DFT results

cubic NiTiGe in F-43m, in the unit cell of TiPtGe; rSCAN; effective mass of electrons 1.07 mₑ
O3-NaRhO2 in R-3m; DFT-PBEsol (remark: doubtful); effective mass of electrons 0.86 mₑ
Lu2ScInN4 in I-4m2; DFT-PBE; effective mass of electrons 0.27 mₑ
trigonal GaScYN₃ in P3m1, in the unit cell of YScInN₃; WC; effective mass of electrons 0.39 mₑ
B1 CaO, biaxial ε∥ = +1.2%, (001) plane; DFT-PBEsol; effective mass of electrons 0.55 mₑ [experiment: unstrained CaO (phase not stated): electron mass 0.5 m_e (700 K, Hall mobility)]
rutile HfO₂; DFT-PBE; effective mass of electrons 0.76 mₑ
tetragonal In₂ScYN₄ in I-4m2; DFT-PBEsol; effective mass of electrons 0.20 mₑ
orthorhombic GaSeI in Pmn2₁; DFT-r2SCAN; effective mass of electrons 0.29 mₑ
ZnTe in F-43m; LAK; effective mass of electrons 0.11 mₑ [experiment: electron mass 0.12 m_e (weighted average over directions)]
GaAlN2 in P3m1, +1% biaxial strain in the (11-20) plane; PBEsol+D3; effective mass of electrons 0.22 mₑ
orthorhombic K₂O₂ in Cmce; DFT-r2SCAN; effective mass of electrons 1.12 mₑ
c-BN, uniaxial [110] strain of -1.2%; TPSS; effective mass of electrons 0.37 mₑ
triclinic MnSb₂F₁₂ in P-1; rVV10; effective mass of electrons 0.74 mₑ
NaCl-type CsF; DFT-PBEsol; effective mass of electrons 0.40 mₑ
rock-salt NaBr in Fm-3m, at 4 GPa; DFT-r2SCAN; effective mass of electrons 0.31 mₑ
rhombohedral ZnSiN₂ in R-3m; DFT-PBEsol; effective mass of electrons 0.43 mₑ
TlGeIBr2 in Cm; r2SCAN+rVV10; effective mass of electrons 0.19 mₑ
rhombohedral NaNSiO in R3m; DFT-r2SCAN (remark: doubtful: the gap is so narrow that the bands may be inverted); effective mass of electrons 0.18 mₑ
β-SrCN₂, biaxial ε∥ = +1.6%, (0001) plane; DFT-PBEsol; effective mass of electrons 0.59 mₑ
cubic NaI in Fm-3m; DFT-PBE; effective mass of electrons 0.27 mₑ
rhombohedral In₂ScGaN₄ in R-3m; DFT-r2SCAN (remark: doubtful); effective mass of electrons 0.16 mₑ
delafossite InAgO₂ in R-3m, biaxial ε∥ = +1.2%, (0001) plane; PBE+D3; effective mass of electrons 0.31 mₑ
tetragonal ordered ZnS₀.₅Te₀.₅ in P-4m2; DFT-PBE; effective mass of electrons 0.13 mₑ
wurtzite ZnO in P6₃mc, biaxial ε∥ = -0.75%, (0001) plane; DFT-PBEsol; effective mass of electrons 0.14 mₑ [experiment: unstrained ZnO (wurtzite, P63mc): electron mass 0.28 m_e (isotropic)]